{"formula": "ZrAu₇", "sg": "Fm-3m", "xc": "PBEsol", "remark": "without LO-TO splitting", "top zone-centre optical mode [cm⁻¹]": 159}
{"formula": "BaMgSF₂", "sg": "P4mm", "xc": "PET-MAD-S 1.6 (machine-learned potential)", "remark": "without LO-TO splitting", "top zone-centre optical mode [cm⁻¹]": 336}
{"formula": "CsClF₆", "sg": "R-3", "xc": "SevenNet-l3i5 (machine-learned potential)", "remark": "without LO-TO splitting", "top zone-centre optical mode [cm⁻¹]": 560}
{"formula": "PbSnS₃", "sg": "C2/m", "case": "with the lattice vectors of BaSnS₃", "xc": "PBEsol", "remark": "without LO-TO splitting", "top zone-centre optical mode [cm⁻¹]": 342}
{"formula": "RaN₂", "sg": "C2/c", "xc": "r2SCAN", "remark": "without LO-TO splitting", "top zone-centre optical mode [cm⁻¹]": 1538}
{"formula": "CB4Cl6O", "sg": "R3m", "case": "at 1.5 GPa", "xc": "rVV10", "remark": "without LO-TO splitting", "top zone-centre optical mode [cm⁻¹]": 2118}
{"formula": "CsNi(CN)₂Br", "sg": "I4/mmm", "xc": "r2SCAN", "remark": "without LO-TO splitting", "top zone-centre optical mode [cm⁻¹]": 2218}
{"formula": "Ag₃SF₆", "sg": "Cmc2₁", "xc": "r2SCAN+rVV10", "remark": "without LO-TO splitting", "top zone-centre optical mode [cm⁻¹]": 818}